{"compound": "tetragonal CrRh6Zn", "space_group": "P4/mmm, tetragonal", "method": "r2SCAN", "Cr 3d contribution to N(EF) in states per eV per Cr atom": 1.05, "Rh 4d contribution to N(EF) in states per eV per Rh atom": 1.10, "Zn 3d contribution to N(EF) in states per eV per Zn atom": 0.033}
{"compound": "monoclinic Ba4SnTeBr2", "space_group": "P2/m, monoclinic", "method": "r2SCAN+rVV10", "Ba 5d contribution to N(EF) in states per eV per Ba atom": 0.20, "Sn 5s contribution to N(EF) in states per eV per Sn atom": 0.00, "Sn 5p contribution to N(EF) in states per eV per Sn atom": 0.51, "Te 5s contribution to N(EF) in states per eV per Te atom": 0.00, "Te 5p contribution to N(EF) in states per eV per Te atom": 0.003, "Br 4p contribution to N(EF) in states per eV per Br atom": 0.006}
{"compound": "orthorhombic YInGaSn", "space_group": "Pmmm, orthorhombic", "method": "r2SCAN", "Sn 5p contribution to N(EF) in states per eV per Sn atom": 0.29}
{"compound": "tetragonal La2Ir3AlSi4", "space_group": "P-4m2, tetragonal", "method": "r2SCAN", "La 5d contribution to N(EF) in states per eV per La atom": 0.66, "La 4f contribution to N(EF) in states per eV per La atom": 0.11, "Ir 5d contribution to N(EF) in states per eV per Ir atom": 0.55, "Al 3p contribution to N(EF) in states per eV per Al atom": 0.25, "Si 3p contribution to N(EF) in states per eV per Si atom": 0.37}
{"compound": "monoclinic Pt8Cu3B2", "space_group": "C2/m, monoclinic", "method": "r2SCAN", "Pt 5d contribution to N(EF) in states per eV per Pt atom": 0.41, "Cu 3d contribution to N(EF) in states per eV per Cu atom": 0.20, "B 2p contribution to N(EF) in states per eV per B atom": 0.13}
{"compound": "orthorhombic Ba3Mg", "space_group": "Cmcm, orthorhombic", "method": "r2SCAN", "Ba 5d contribution to N(EF) in states per eV per Ba atom": 0.89}
{"compound": "orthorhombic La3Sn2Ge2", "space_group": "Immm, orthorhombic", "method": "r2SCAN", "La 5d contribution to N(EF) in states per eV per La atom": 0.57, "La 4f contribution to N(EF) in states per eV per La atom": 0.073, "Sn 5s contribution to N(EF) in states per eV per Sn atom": 0.025, "Sn 5p contribution to N(EF) in states per eV per Sn atom": 0.29, "Ge 4s contribution to N(EF) in states per eV per Ge atom": 0.037, "Ge 4p contribution to N(EF) in states per eV per Ge atom": 0.21}
{"compound": "AgPdF4", "space_group": "I4/mcm", "method": "r2SCAN", "Ag 4d contribution to N(EF) in states per eV per Ag atom": 1.07, "Pd 4d contribution to N(EF) in states per eV per Pd atom": 1.25, "F 2p contribution to N(EF) in states per eV per F atom": 0.20}